## AuCuTeSe3 [P21/m], free holes
HSE06 + spin-orbit coupling results
Seebeck coefficient at 900 K (doping 1e+19 per cm³): 180 μV/K
Seebeck coefficient at 900 K (doping 1e+20 per cm³): 211 μV/K
Seebeck coefficient at 900 K (doping 1e+21 per cm³): 106 μV/K

## MgSiO3 [Pbcn], free holes
HSE06 + spin-orbit coupling results
Seebeck coefficient at 900 K (doping 1e+18 per cm³): 785 μV/K
Seebeck coefficient at 900 K (doping 1e+19 per cm³): 587 μV/K
Seebeck coefficient at 900 K (doping 1e+20 per cm³): 388 μV/K
Seebeck coefficient at 900 K (doping 1e+21 per cm³): 189 μV/K

## glaserite-type V2ScK3O8, free holes
r²SCAN + spin-orbit coupling results
Seebeck coefficient at 900 K (doping 1e+18 per cm³): 852 μV/K
Seebeck coefficient at 900 K (doping 1e+19 per cm³): 653 μV/K
Seebeck coefficient at 900 K (doping 1e+20 per cm³): 455 μV/K
Seebeck coefficient at 900 K (doping 1e+21 per cm³): 257 μV/K

## rhombohedral AgBiSe2 [R-3m], electrons
r²SCAN + spin-orbit coupling results
remark: The undoped crystal's own electrons and holes change the coefficient by 10 μV/K or more up to 10¹⁸ per cm³ at 300 K, up to 10¹⁹ at 600 K and up to 10²⁰ at 900 K, and the second set's often at heavier doping and lower temperature too. Those values, of which some even have their sign reversed, hang on the gap, and on giving electrons and holes the same relaxation time. r2SCAN usually makes a gap too narrow. HSE06 gives these bands a gap of 0.38 eV
Seebeck coefficient at 900 K (doping 1e+18 per cm³): 115 μV/K
Seebeck coefficient at 900 K (doping 1e+19 per cm³): 73 μV/K
Seebeck coefficient at 900 K (doping 1e+20 per cm³): -150 μV/K
Seebeck coefficient at 900 K (doping 1e+21 per cm³): -115 μV/K

## MoP2O8 [P21212], free holes
r²SCAN + spin-orbit coupling results
remark: The holes are so heavy that they may hop rather than move in bands, which the calculation assumes
Seebeck coefficient at 900 K (doping 1e+18 per cm³): 835 μV/K
Seebeck coefficient at 900 K (doping 1e+19 per cm³): 638 μV/K
Seebeck coefficient at 900 K (doping 1e+20 per cm³): 439 μV/K
Seebeck coefficient at 900 K (doping 1e+21 per cm³): 238 μV/K

## C4H6AgN3O3S [P-1], holes
r²SCAN + spin-orbit coupling results
remark: The holes are so heavy that they may hop rather than move in bands, which the calculation assumes
Seebeck coefficient at 900 K (doping 1e+18 per cm³): 818 μV/K
Seebeck coefficient at 900 K (doping 1e+19 per cm³): 619 μV/K
Seebeck coefficient at 900 K (doping 1e+20 per cm³): 420 μV/K
Seebeck coefficient at 900 K (doping 1e+21 per cm³): 218 μV/K

## RbSn2Br5 [I4/mcm], holes
r²SCAN + spin-orbit coupling results
Seebeck coefficient at 900 K (doping 1e+18 per cm³): 778 μV/K
Seebeck coefficient at 900 K (doping 1e+19 per cm³): 580 μV/K
Seebeck coefficient at 900 K (doping 1e+20 per cm³): 381 μV/K
Seebeck coefficient at 900 K (doping 1e+21 per cm³): 181 μV/K

## MgSrBaSi2O7 [P21], free holes
HSE06 + spin-orbit coupling results
remark: The holes are so heavy that they may hop rather than move in bands, which the calculation assumes
Seebeck coefficient at 900 K (doping 1e+18 per cm³): 851 μV/K
Seebeck coefficient at 900 K (doping 1e+19 per cm³): 652 μV/K
Seebeck coefficient at 900 K (doping 1e+20 per cm³): 454 μV/K
Seebeck coefficient at 900 K (doping 1e+21 per cm³): 255 μV/K

## Bi2OSe2 [Cmc21], electrons
r²SCAN + spin-orbit coupling results
remark: The undoped crystal's own electrons and holes change the coefficient by 10 μV/K or more up to 10¹⁸ per cm³ at 900 K, and the second set's often at heavier doping and lower temperature too. Those values hang on the gap, and on giving electrons and holes the same relaxation time. r2SCAN usually makes a gap too narrow. HSE06 gives these bands a gap of 0.79 eV
Seebeck coefficient at 900 K (doping 1e+18 per cm³): -271 μV/K
Seebeck coefficient at 900 K (doping 1e+19 per cm³): -290 μV/K
Seebeck coefficient at 900 K (doping 1e+20 per cm³): -150 μV/K
Seebeck coefficient at 900 K (doping 1e+21 per cm³): -100 μV/K

## Rb2O2 [Immm], mobile electrons
HSE06 + spin-orbit coupling results
Seebeck coefficient at 900 K (doping 1e+18 per cm³): -648 μV/K
Seebeck coefficient at 900 K (doping 1e+19 per cm³): -450 μV/K
Seebeck coefficient at 900 K (doping 1e+20 per cm³): -255 μV/K
Seebeck coefficient at 900 K (doping 1e+21 per cm³): -86 μV/K

## NbAgBaS4 [P21/m], free holes
r²SCAN + spin-orbit coupling results
Seebeck coefficient at 900 K (doping 1e+18 per cm³): 774 μV/K
Seebeck coefficient at 900 K (doping 1e+19 per cm³): 576 μV/K
Seebeck coefficient at 900 K (doping 1e+20 per cm³): 379 μV/K
Seebeck coefficient at 900 K (doping 1e+21 per cm³): 190 μV/K

## TiSrO3 [P4mm], mobile electrons
r²SCAN + spin-orbit coupling results
Seebeck coefficient at 900 K (doping 1e+18 per cm³): -742 μV/K
Seebeck coefficient at 900 K (doping 1e+19 per cm³): -544 μV/K
Seebeck coefficient at 900 K (doping 1e+20 per cm³): -350 μV/K
Seebeck coefficient at 900 K (doping 1e+21 per cm³): -175 μV/K

## Bi2Ba3Te2S4 [R-3m], free holes
HSE06 + spin-orbit coupling results
Seebeck coefficient at 900 K (doping 1e+18 per cm³): -118 μV/K
Seebeck coefficient at 900 K (doping 1e+19 per cm³): 136 μV/K
Seebeck coefficient at 900 K (doping 1e+20 per cm³): 117 μV/K

## Ba2Mg2As2O [C2/m], holes
r²SCAN + spin-orbit coupling results
Seebeck coefficient at 900 K (doping 1e+18 per cm³): 752 μV/K
Seebeck coefficient at 900 K (doping 1e+19 per cm³): 555 μV/K
Seebeck coefficient at 900 K (doping 1e+20 per cm³): 358 μV/K
Seebeck coefficient at 900 K (doping 1e+21 per cm³): 172 μV/K

## C20H26O16Zn2 [P-1], electrons
r²SCAN + spin-orbit coupling results
Seebeck coefficient at 900 K (doping 1e+18 per cm³): -703 μV/K
Seebeck coefficient at 900 K (doping 1e+19 per cm³): -504 μV/K
Seebeck coefficient at 900 K (doping 1e+20 per cm³): -304 μV/K
Seebeck coefficient at 900 K (doping 1e+21 per cm³): -84 μV/K

## skutterudite Os4ThAs12, free holes
HSE06 + spin-orbit coupling results
Seebeck coefficient at 900 K (doping 1e+18 per cm³): 247 μV/K
Seebeck coefficient at 900 K (doping 1e+19 per cm³): 306 μV/K
Seebeck coefficient at 900 K (doping 1e+20 per cm³): 156 μV/K

## CaLa2PdO6 [P21/c], holes
HSE06 + spin-orbit coupling results
Seebeck coefficient at 900 K (doping 1e+18 per cm³): 829 μV/K
Seebeck coefficient at 900 K (doping 1e+19 per cm³): 631 μV/K
Seebeck coefficient at 900 K (doping 1e+20 per cm³): 433 μV/K
Seebeck coefficient at 900 K (doping 1e+21 per cm³): 235 μV/K

## Sr3Al2Ge4 [C2/m], holes
r²SCAN + spin-orbit coupling results
remark: The undoped crystal's own electrons and holes change the coefficient by 10 μV/K or more up to 10¹⁹ per cm³ at 300 K, up to 10²⁰ at 600 K and up to 10²⁰ at 900 K, and the second set's often at heavier doping and lower temperature too. Those values, of which some even have their sign reversed, hang on the overlap, and on giving electrons and holes the same relaxation time. r2SCAN can close a real gap. HSE06 gives these bands no gap
Seebeck coefficient at 900 K (doping 1e+18 per cm³): -15 μV/K
Seebeck coefficient at 900 K (doping 1e+19 per cm³): -6 μV/K
Seebeck coefficient at 900 K (doping 1e+20 per cm³): 68 μV/K
Seebeck coefficient at 900 K (doping 1e+21 per cm³): 79 μV/K

## SmCsS2 [P63/mmc], free holes
HSE06 results
Seebeck coefficient at 900 K (doping 1e+18 per cm³): 773 μV/K
Seebeck coefficient at 900 K (doping 1e+19 per cm³): 575 μV/K
Seebeck coefficient at 900 K (doping 1e+20 per cm³): 378 μV/K
Seebeck coefficient at 900 K (doping 1e+21 per cm³): 194 μV/K

## MgTiN2 [Pnma], electrons
HSE06 + spin-orbit coupling results
Seebeck coefficient at 900 K (doping 1e+18 per cm³): -639 μV/K
Seebeck coefficient at 900 K (doping 1e+19 per cm³): -441 μV/K
Seebeck coefficient at 900 K (doping 1e+20 per cm³): -247 μV/K
Seebeck coefficient at 900 K (doping 1e+21 per cm³): -92 μV/K

## Ba9Ge4O [I4/m], mobile electrons
HSE06 + spin-orbit coupling results
Seebeck coefficient at 900 K (doping 1e+18 per cm³): -202 μV/K
Seebeck coefficient at 900 K (doping 1e+19 per cm³): -242 μV/K
Seebeck coefficient at 900 K (doping 1e+20 per cm³): -206 μV/K
Seebeck coefficient at 900 K (doping 1e+21 per cm³): -78 μV/K

## ZrCa2O4 [Pbam], free holes
r²SCAN + spin-orbit coupling results
Seebeck coefficient at 900 K (doping 1e+18 per cm³): 832 μV/K
Seebeck coefficient at 900 K (doping 1e+19 per cm³): 634 μV/K
Seebeck coefficient at 900 K (doping 1e+20 per cm³): 436 μV/K
Seebeck coefficient at 900 K (doping 1e+21 per cm³): 239 μV/K

## γ-SeO2, mobile electrons
r²SCAN + spin-orbit coupling results
Seebeck coefficient at 900 K (doping 1e+18 per cm³): -712 μV/K
Seebeck coefficient at 900 K (doping 1e+19 per cm³): -514 μV/K
Seebeck coefficient at 900 K (doping 1e+20 per cm³): -317 μV/K
Seebeck coefficient at 900 K (doping 1e+21 per cm³): -135 μV/K

## CaTiS3 [Pnma], electrons
r²SCAN + spin-orbit coupling results
remark: The undoped crystal's own electrons and holes change the coefficient by 10 μV/K or more up to 10¹⁸ per cm³ at 600 K and up to 10¹⁹ at 900 K, and the second set's often at heavier doping and lower temperature too. Those values hang on the gap, and on giving electrons and holes the same relaxation time. r2SCAN usually makes a gap too narrow. HSE06 gives these bands a gap of 1.00 eV
Seebeck coefficient at 900 K (doping 1e+18 per cm³): -114 μV/K
Seebeck coefficient at 900 K (doping 1e+19 per cm³): -339 μV/K
Seebeck coefficient at 900 K (doping 1e+20 per cm³): -314 μV/K
Seebeck coefficient at 900 K (doping 1e+21 per cm³): -133 μV/K

## Al3YO6 [C2/c], mobile electrons
r²SCAN + spin-orbit coupling results
Seebeck coefficient at 900 K (doping 1e+18 per cm³): -554 μV/K
Seebeck coefficient at 900 K (doping 1e+19 per cm³): -357 μV/K
Seebeck coefficient at 900 K (doping 1e+20 per cm³): -172 μV/K
Seebeck coefficient at 900 K (doping 1e+21 per cm³): -46 μV/K

## HoH3 [P-3c1], free holes
HSE06 results
Seebeck coefficient at 900 K (doping 1e+18 per cm³): 36 μV/K
Seebeck coefficient at 900 K (doping 1e+19 per cm³): 135 μV/K
Seebeck coefficient at 900 K (doping 1e+20 per cm³): 123 μV/K

## In2CdSe4 [I-42m], free holes
HSE06 + spin-orbit coupling results
Seebeck coefficient at 900 K (doping 1e+18 per cm³): 682 μV/K
Seebeck coefficient at 900 K (doping 1e+19 per cm³): 485 μV/K
Seebeck coefficient at 900 K (doping 1e+20 per cm³): 295 μV/K
Seebeck coefficient at 900 K (doping 1e+21 per cm³): 138 μV/K

## CaBi2Ta2O9 [Cmc21], holes
HSE06 + spin-orbit coupling results
Seebeck coefficient at 900 K (doping 1e+18 per cm³): 843 μV/K
Seebeck coefficient at 900 K (doping 1e+19 per cm³): 645 μV/K
Seebeck coefficient at 900 K (doping 1e+20 per cm³): 447 μV/K
Seebeck coefficient at 900 K (doping 1e+21 per cm³): 249 μV/K

## thortveitite-type Mg2As2O7, mobile electrons
r²SCAN + spin-orbit coupling results
Seebeck coefficient at 900 K (doping 1e+18 per cm³): -528 μV/K
Seebeck coefficient at 900 K (doping 1e+19 per cm³): -331 μV/K
Seebeck coefficient at 900 K (doping 1e+20 per cm³): -151 μV/K

## β-cryolite (AlNa3F6) [Immm], mobile electrons
r²SCAN + spin-orbit coupling results
Seebeck coefficient at 900 K (doping 1e+18 per cm³): -568 μV/K
Seebeck coefficient at 900 K (doping 1e+19 per cm³): -371 μV/K
Seebeck coefficient at 900 K (doping 1e+20 per cm³): -184 μV/K

## Mo2MgO7 [P21/c], mobile electrons
HSE06 + spin-orbit coupling results
Seebeck coefficient at 900 K (doping 1e+18 per cm³): -792 μV/K
Seebeck coefficient at 900 K (doping 1e+19 per cm³): -594 μV/K
Seebeck coefficient at 900 K (doping 1e+20 per cm³): -396 μV/K
Seebeck coefficient at 900 K (doping 1e+21 per cm³): -197 μV/K

## Zn2Cu2Ca3P4 [P-3m1], mobile electrons
HSE06 + spin-orbit coupling results
Seebeck coefficient at 900 K (doping 1e+18 per cm³): 73 μV/K
Seebeck coefficient at 900 K (doping 1e+19 per cm³): -407 μV/K
Seebeck coefficient at 900 K (doping 1e+20 per cm³): -328 μV/K
Seebeck coefficient at 900 K (doping 1e+21 per cm³): -156 μV/K